Simulation summary

monoclinic As4 La3 Sr1 (No. 13); r²SCAN+rVV10; volume of the conventional unit cell (Z = 2) 477.4 Å³
NaCl-type silver iodide; GFN1-xTB (tight binding); volume of the conventional unit cell 231.3 Å³; number of atoms in the cell 8
trigonal ordered Cd₀.₅Zn₀.₅Te (No. 156); PBEsol; volume of the conventional unit cell (4 atoms) 124.3 Å³
rhombohedral Cr1 Cu3 Se1 Te3 (No. 160); r2SCAN; volume of the conventional unit cell (hexagonal axes) 601.1 Å³; number of atoms in the cell 24
cubic Ag1 La4 Ni1 (No. 216); r2SCAN; volume of the conventional unit cell (Z = 16) 2761 Å³; volume per atom 28.76 Å³
Pd2Si (P-62m); HSE06; volume of the conventional unit cell (Z = 3) 125.8 Å³
orthorhombic Br1 C1 N1 (No. 59); rVV10; volume of the conventional unit cell (Z = 2) 127.0 Å³
InGaSe2 (P-6m2); revPBE+D3(BJ); volume of the conventional unit cell 211.6 Å³; number of atoms in the cell 8
trigonal K4 O6 Sb1 V1 (No. 143); r2SCAN; volume of the conventional unit cell 202.5 Å³; number of formula units Z 1
α-NaBH4 (F-43m); r2SCAN; volume of the conventional unit cell (Z = 4) 217.9 Å³
tetragonal N3 Zr4 (No. 139); r2SCAN; volume of the conventional unit cell (Z = 2) 194.0 Å³
hexagonal B1 H3 Na1 (No. 186); r2SCAN; volume of the conventional unit cell (20 atoms) 197.6 Å³
Ca2MnN2 (C2/m); r2SCAN; volume of the conventional unit cell 311.6 Å³; number of atoms in the cell 20; volume per atom 15.58 Å³
cubic Al1 Cu1 Ru1 (No. 216); LDA; volume of the conventional unit cell (Z = 4) 182.1 Å³
tetragonal Rh1 Ta1 Zn2 (No. 99); LDA; volume of the conventional unit cell 56.86 Å³; number of formula units Z 1
Hf2TiSiC4 (P3m1); LDA; volume of the conventional unit cell (Z = 1) 107.1 Å³; volume per atom 13.39 Å³
orthorhombic Cr1 F6 Pd1 Rb1 (No. 38); r²SCAN+U; volume of the conventional unit cell 287.6 Å³; number of formula units Z 2
La4Cu3Ge (Pmm2); PET-MAD-S 1.6 (machine-learned potential); volume of the conventional unit cell 201.5 Å³; number of formula units Z 1; volume per atom 25.18 Å³
monoclinic niobium ditelluride; rev-vdW-DF2; volume of the conventional unit cell 471.1 Å³; number of formula units Z 6; volume per atom 26.17 Å³
tetragonal As2 K2 Mg1 Yb1 (No. 115); r²SCAN+rVV10; volume of the conventional unit cell (6 atoms) 174.3 Å³
orthorhombic PdF₂ (palladium(II) fluoride) (No. 60); HSE06; volume of the conventional unit cell (12 atoms) 167.6 Å³
AlMoN2 (P-3m1); PET-OMat-S (machine-learned potential); volume of the conventional unit cell 37.25 Å³; number of atoms in the cell 4
rhombohedral ordered LiGa₀.₂₅Al₀.₇₅O₂ (No. 166); r2SCAN; volume of the conventional unit cell (hexagonal axes) 394.1 Å³; number of atoms in the cell 48
tetragonal Ge3 Ru2 (No. 116); revPBE+D3; volume of the conventional unit cell (20 atoms) 298.8 Å³
Ni3Zn3Al (R-3m); HSE06; volume of the conventional unit cell (hexagonal axes, Z = 3) 276.1 Å³
tetragonal O (oxygen) (No. 92); LDA; volume of the conventional unit cell 116.5 Å³; number of atoms in the cell 8
tetragonal Bi1 Ga2 Sn2 (No. 139); WC; volume of the conventional unit cell 252.1 Å³; number of atoms in the cell 10
orthorhombic Nb1 P2 Ta1 (No. 25); PBEsol; volume of the conventional unit cell 62.13 Å³; number of formula units Z 1
Ta14W6AsS39 (Pm); r²SCAN+rVV10; volume of the conventional unit cell 1145 Å³; number of formula units Z 1
rhombohedral Ag1 I6 K1 Pb2 (No. 146); r²SCAN+rVV10; volume of the conventional unit cell (hexagonal axes, 30 atoms) 1232 Å³
orthorhombic Ti₃N₄ (titanium(IV) nitride) (No. 62); r2SCAN; volume of the conventional unit cell (Z = 4) 279.2 Å³
B2 ZrPd (No. 221); PBE; volume of the conventional unit cell (Z = 1) 37.68 Å³